{"formula": "SrSc2Se4O12", "sg": "P-1, No. 2", "case": "lanthanum substituting for strontium (La_Sr), in the growth environment that most promotes this defect", "xc": "r²SCAN with HSE06 band edges", "defect formation energy E^f for a mid-gap Fermi level [eV]": 1.00}
{"formula": "Pt8SiB2", "sg": "C2/m, No. 12", "xc": "DFT-r2SCAN", "DOS(EF) [per eV per atom]": 0.34}
{"formula": "LaB2O4F", "sg": "Pbca, No. 61", "xc": "DFT-r2SCAN", "energy above hull (E_hull) [meV atom⁻¹]": 17, "crystal binding energy relative to isolated atoms [eV per atom]": 6.79, "crystal density [g/cm3]": 4.23}
{"formula": "ZnMgLi5As3", "sg": "P3m1, No. 156", "xc": "DD-RSH-CAM with spin-orbit coupling", "computed Eg^dir − Eg (DD-RSH-CAM) [eV]": 0.00}
{"formula": "SnRaO3", "sg": "Pm-3m, No. 221", "xc": "DFT-r2SCAN", "bulk-to-shear modulus ratio": 1.53, "compressional wave velocity [km s⁻¹]": 5.65, "transverse wave speed cT [km s⁻¹]": 3.34, "average sound velocity [km s⁻¹]": 3.70, "Debye temperature TD [K]": 451, "amorphous limit of the lattice thermal conductivity [W m⁻¹ K⁻¹]": 1.1}
{"formula": "In2Ni3", "sg": "Fddd, No. 70", "xc": "SevenNet-l3i5 (machine-learned potential)", "remark": "without LO-TO splitting", "ω_max(Γ) [cm⁻¹]": 250}
{"formula": "RbWAsO6", "sg": "P312", "xc": "DFT-r2SCAN", "me* in the ab plane [m0]": 0.55, "electron effective mass along the c axis [m0]": 23}
{"formula": "tetragonal AlGaAs2 (112) [zincblende (110)]/rhombohedral Ga7Te10 (01-12) heterojunction", "xc": "r²SCAN+rVV10 with HSE06 band edges", "Ev(AlGaAs2) - Ev(Ga7Te10) [eV]": -0.30, "Ec(AlGaAs2) - Ec(Ga7Te10) [eV]": -0.04}
{"formula": "NiBaF5", "sg": "P212121, No. 19", "xc": "DFT-HSE06", "highest Ni on-site moment magnitude within atom-centered spheres [μ_B]": 0.87}
{"formula": "Na2ZnV2O7", "sg": "P-421m", "case": "(101) surface, ending in O (out of 3 O) over Na, 2 O (out of 3 O) and V, from the bulk band edges", "xc": "DFT-HSE06", "surface electron affinity [eV]": 3.18}
{"formula": "RbCsGeI4", "sg": "I4mm, No. 107", "xc": "DFT-HSE06", "computed band-gap energy [eV]": 1.31}
{"formula": "SrPtB2O6", "sg": "R-3, No. 148", "xc": "DFT-r2SCAN", "phonon contribution to the Helmholtz free energy (T = 50 K) [meV atom⁻¹]": 98, "phonon contribution to the Helmholtz free energy (T = 100 K) [meV atom⁻¹]": 97, "phonon contribution to the Helmholtz free energy (T = 200 K) [meV atom⁻¹]": 89, "phonon contribution to the Helmholtz free energy (T = 298 K) [meV atom⁻¹]": 76, "phonon contribution to the Helmholtz free energy (T = 600 K) [meV atom⁻¹]": 4, "phonon contribution to the Helmholtz free energy (T = 1000 K) [meV atom⁻¹]": -141}